## UN in Fm-3m
HSE06 results
unit cell volume: 119.4 Å³
number of atoms in the cell: 8

## monoclinic ScBiO3 in Cc, No. 9
HSE06 results
conventional cell volume (40 atoms): 552.2 Å³

## tetragonal Mo4Ag in I4/m, No. 87
r2SCAN results
unit cell volume (10 atoms): 159.7 Å³

## pyrite-type RuS2 in Pa-3
r2SCAN results
volume of the conventional unit cell: 178.6 Å³
number of atoms in the cell: 12

## orthorhombic RuPdSi2 in Pmma, No. 51
PBEsol results
volume of the conventional unit cell (8 atoms): 104.4 Å³
volume per atom: 13.05 Å³

## orthorhombic CsFeOSe in Ima2, No. 46
HSE06 results
unit-cell volume: 406.6 Å³
number of formula units Z: 4

## cubic TiZrMoIr in F-43m, No. 216
TPSS results
cell volume: 262.6 Å³
number of formula units Z: 4

## rhombohedral TiNb2C2 in R-3m, No. 166
r2SCAN results
unit cell volume (hexagonal axes, Z = 3): 188.0 Å³

## orthorhombic carbon diselenide (CSe2) in Pbcn, No. 60
r²SCAN+D3(BJ) results
volume of the unit cell (Z = 4): 356.4 Å³

## tetragonal K2(N3)Br in P4/mbm, No. 127
r2SCAN results
unit cell volume (12 atoms): 257.0 Å³

## cubic magnesium silver antimonide (MgAgSb) in F-43m, No. 216
PBEsol results
unit cell volume (Z = 4): 271.0 Å³

## tetragonal Ti4NiAl in I422, No. 97
r2SCAN results
volume of the unit cell (Z = 2): 190.3 Å³

## rhombohedral ScAlN2 in R-3m, No. 166
PET-MAD-S 1.6 (machine-learned potential) results
unit cell volume (hexagonal axes): 117.0 Å³
number of atoms in the cell: 12

## cubic BaSrTiNbO6 in F-43m, No. 216
PBEsol results
unit cell volume: 509.9 Å³
number of atoms in the cell: 40
volume per atom: 12.75 Å³

## W6Ir5Pt in Pmm2
PW91 results
unit cell volume (Z = 1): 184.0 Å³

## orthorhombic Cr2ZrO7 in Pnnm, No. 58
r²SCAN+U results
unit-cell volume (Z = 2): 365.6 Å³

## rhombohedral Hf2In2N in R-3m, No. 166
r2SCAN results
unit cell volume (hexagonal axes, 45 atoms): 843.3 Å³

## orthorhombic Pd3Cu3Ga2 in Pmmm, No. 47
r2SCAN results
conventional cell volume (8 atoms): 107.2 Å³
volume per atom: 13.40 Å³

## tetragonal Mn2NiGaC in P4/mmm, No. 123
r2SCAN results
cell volume V (Z = 1): 59.05 Å³

## rhombohedral Pb2ZrHfO6 in R3m, No. 160
MACE-MPA-0 (machine-learned potential) results
volume of the unit cell (hexagonal axes): 449.8 Å³
number of formula units Z: 3

## Y4BNS2 in P2/m
PBEsol results
volume of the unit cell: 147.2 Å³
number of formula units Z: 1

## hexagonal PdBi in P6/mmm, No. 191
PBE results
conventional cell volume (Z = 3): 142.9 Å³

## cubic Y4GaS3 in Pm-3m, No. 221
r2SCAN results
volume of the conventional unit cell (Z = 1): 178.2 Å³

## trigonal La2Zn3P4 in P-3m1, No. 164
r²SCAN+rVV10 results
unit-cell volume: 393.1 Å³
number of atoms in the cell: 18